Computed values

NaLi3SiO4 (P1) by r2SCAN → unit cell volume (45 atoms) 452.3 Å³, volume per atom 10.05 Å³
Y2OsC2 (Pnma) by r2SCAN → unit cell volume 324.0 Å³, number of atoms in the cell 20
Ru2NiPdSi2 (P4/mmm) by HSE06 → unit cell volume (Z = 1) 75.97 Å³, volume per atom 12.66 Å³
PdIn7Se20 (P1) by r2SCAN+rVV10 → unit-cell volume (Z = 1) 780.1 Å³, volume per atom 27.86 Å³
SrMgAuSi2 (I-4m2) by r2SCAN → unit cell volume (Z = 2) 204.3 Å³
LaBiFe2O6 (R32) by MACE-MPA-0 (machine-learned potential) → unit cell volume (hexagonal axes) 375.0 Å³, number of formula units Z 3
Cs2CaSc2S5 (R3m) by r2SCAN+rVV10 → volume of the conventional unit cell (hexagonal axes, Z = 3) 759.0 Å³
AuCuSn2 (Pmma) by PET-OMat-S (machine-learned potential) → cell volume (8 atoms) 174.4 Å³
Sn5Ge2Pb3 (R3m) by LDA → cell volume V (hexagonal axes) 1016 Å³, number of atoms in the cell 30
OsIr2 (Immm) by r2SCAN+rVV10 → unit cell volume (6 atoms) 84.06 Å³, volume per atom 14.01 Å³
MnFe2CoPt4 (P4/mmm) by r2SCAN → conventional cell volume 112.2 Å³, number of atoms in the cell 8, volume per atom 14.03 Å³
Cs2KVCl6 (Fm-3m) by MACE-MPA-0 (machine-learned potential) → conventional cell volume (40 atoms) 1295 Å³
Ga3AlAs4 (Pmm2) by r2SCAN → unit-cell volume (8 atoms) 182.3 Å³
Zr3Pt2Ga4 (C2/m) by r2SCAN → unit cell volume (Z = 2) 312.5 Å³
Tl3PS4 (I-43m) by r2SCAN → unit cell volume 445.4 Å³, number of formula units Z 2
MgTaCu4 (F-43m) by PBEsol → cell volume V (24 atoms) 322.1 Å³